ordered Zn0.5Cd0.25Hg0.25Te0.5Se0.5 in C2 by PBEsol+D3 (remark: doubtful: it includes the strain energy of another functional's geometry) -> excess enthalpy over a mechanical mixture of I-42m Zn2CdHgSe4 and I-42m Zn2CdHgTe4 7.838 meV atom⁻¹